When monoclinic indium vanadate (space group No. 12) is calculated with DFT (PBEsol), the cell volume V is 664.9 Å³ and the number of formula units Z is 8.
We ran r2SCAN meta-GGA on K₂ZnZrS₄ (space group No. 8) and found that its cell volume V is 375.5 Å³, its number of formula units Z is 2 and its volume per atom is 23.47 Å³.
We ran r2SCAN meta-GGA on Rb₃AgGe₄ (space group No. 59) and found that its cell volume V (16 atoms) is 536.5 Å³ and its volume per atom is 33.53 Å³.
When Cs₂NaLaF₆ (space group No. 87) is calculated with PET-MAD-S 1.6 (machine-learned potential), the cell volume V is 393.5 Å³ and the number of atoms in the cell is 20.
We ran r2SCAN+rVV10 on copper(II) fluorosulfate (CuS₂O₆F₂) (space group No. 2) and found that its cell volume V is 140.0 Å³ and its number of formula units Z is 1.
We ran r2SCAN meta-GGA on NbNi₄In (space group No. 129) and found that its cell volume V (Z = 2) is 171.8 Å³.
When MgB₂SeS₃ (space group No. 8) is calculated with r2SCAN meta-GGA, the cell volume V (14 atoms) is 255.5 Å³.
When Rb2LiSbCl6 (space group Fm-3m) is calculated with r2SCAN+rVV10, the cell volume V (Z = 4) is 1088 Å³.
When CsAu₄Se₃ (space group No. 123) is calculated with PET-OMAD-S (machine-learned potential), the cell volume V (Z = 1) is 190.6 Å³.
We ran r2SCAN meta-GGA on Ba₅SeS₃Te (space group No. 8) and found that its cell volume V is 720.8 Å³ and its number of formula units Z is 2.
We ran LAK on defect chalcopyrite cadmium indium telluride and found that its cell volume V is 541.9 Å³, its number of atoms in the cell is 14 and its volume per atom is 38.71 Å³.
We ran r2SCAN meta-GGA on Sn₃Si₆C (space group No. 44) and found that its cell volume V (20 atoms) is 435.0 Å³.
When Ba₄Sr₂Ca₃ (space group No. 12) is calculated with r2SCAN meta-GGA, the cell volume V is 999.3 Å³ and the number of atoms in the cell is 18.
When Na₆CrFeSi₂C₂O₁₄ (space group No. 6) is calculated with HSE06 hybrid DFT (remark: not the ground state), the cell volume V is 301.6 Å³, the number of atoms in the cell is 26 and the volume per atom is 11.60 Å³.
We ran PET-OMat-S (machine-learned potential) on AuCoO₂ (space group No. 166) and found that its cell volume V (hexagonal axes, Z = 3) is 134.4 Å³ and its volume per atom is 11.20 Å³.
We ran r2SCAN+D3(BJ) on NbS2 (space group P63/mmc) and found that its cell volume V (12 atoms) is 229.3 Å³.